* Sr3La4O9 (space group Cc), (201) surface, ending in La over 2 O and LaO, from the bulk band edges: HSE06 surface electron affinity (EA) -0.81 eV
* C20H28N8Na2NiO6 (space group #2), (001) surface, outermost layer N (out of CN), subsurface a half-occupied layer of H, C (out of CN), a half-occupied layer of H, C, N (out of CN), a half-occupied layer of H, H, C, N, C (out of CN) and H, from the bulk band edges: r2SCAN+rVV10 surface electron affinity (EA) 2.10 eV
* Al2In3P5 (space group #5), (100) surface, 4.5 Å film: HSE06 surface electron affinity (EA) 4.34 eV
* Ba5Ir2O10 (space group #20), (010) surface, outermost layer Ba (out of Ba3Ir2), subsurface O, 4 O, Ba2Ir2 (out of Ba3Ir2) and 2 O, from the bulk band edges: r²SCAN surface electron affinity (EA) 2.50 eV
* GaIn5P6 (space group #5), (100) surface, 12.3 Å film: HISS surface electron affinity (EA) 3.63 eV
* NdP5 (space group #11), (110) surface, outermost layer a half-occupied layer of P, subsurface P and P, from the bulk band edges: r²SCAN (remark: 4f levels left out) surface electron affinity (EA) 4.77 eV
* GeIKO6 (space group #149), (11-20) surface, 10.1 Å film: r²SCAN surface electron affinity (EA) 5.45 eV
* Ba2CaO6U (space group #14), (10-1) surface, outermost layer O, subsurface O, from the bulk band edges: HSE06 surface electron affinity (EA) 2.44 eV
* Y2VO4(PO4) (space group I-4m2), (310) surface, ending in O (out of YVO2) over O, O, YP and O, from the bulk band edges: HSE06 surface electron affinity (EA) 4.00 eV
* Y2Si4CN6 (space group P21/c), (010) surface, ending in Si over 2 N, from the bulk band edges: r²SCAN surface electron affinity (EA) 0.64 eV
* PSbSnZn (space group #9), (110) surface, outermost layer a half-occupied layer of Sb, subsurface Zn, from the bulk band edges: r2SCAN+rVV10 surface electron affinity (EA) 4.01 eV
* GdTe2Tl (space group #166), (10-14) surface, outermost layer Te, subsurface TlGd, from the bulk band edges: HSE06 surface electron affinity (EA) 3.03 eV
* double perovskite CrNbO6Sr2, (110) surface, outermost layer a half-occupied layer of O, subsurface Sr2CrNbO2, from the bulk band edges: HSE06 surface electron affinity (EA) 3.34 eV
* strontium metatantalate (space group #12), (010) surface, 3.9 Å film: r²SCAN surface electron affinity (EA) 3.44 eV
* 1T-tin(IV) sulfide, 2D form, 3 layers: HSE06@PBE surface electron affinity (EA) 4.93 eV; vs measured: SnS2 (P-3m1): surface electron affinity 4.16 eV (single crystal, 300 K, slight surface contamination, possible band bending, XPS and IPES)
* trilithium niobate (space group #13), (011) surface, outermost layer Li2O, subsurface O, from the bulk band edges: r²SCAN surface electron affinity (EA) 2.21 eV
* MgO5V2 (space group #63), (001) surface, outermost layer O, subsurface V, from the bulk band edges: r2SCAN+U surface electron affinity (EA) 3.21 eV
* CaAgVO4 (space group Pnma), (001) surface, ending in half a plane of O over half a plane of O, Ag, V, 2 O, Ca, Ca, 2 O, V, Ag and 2 O, from the bulk band edges: r²SCAN surface electron affinity (EA) 4.02 eV
* yttrium cyanamide (space group #167), (11-20) surface, outermost layer CN4, subsurface 2 C, from the bulk band edges: r²SCAN surface electron affinity (EA) 2.60 eV
* F6MnSr (space group #166), (01-12) surface, outermost layer F, subsurface 2 F, from the bulk band edges: HSE06 surface electron affinity (EA) 5.36 eV
* GeO6Se2 (space group #14), (001) surface, outermost layer O, subsurface Se, from the bulk band edges: r²SCAN surface electron affinity (EA) 2.64 eV
* AlCCl4CuO (space group #2), (011) surface, outermost layer O (out of OCl), subsurface C, Cl (out of OCl) and Cu, from the bulk band edges: HSE06 surface electron affinity (EA) 2.10 eV
* HfTi2Ni4Sb4 (space group I-42m), (101) surface, ending in half a plane of Sb over Ni, from the bulk band edges: r²SCAN surface electron affinity (EA) 3.99 eV
* monteponite (cadmium(II) oxide), (001) surface, 7.1 Å film: r²SCAN surface electron affinity (EA) 4.73 eV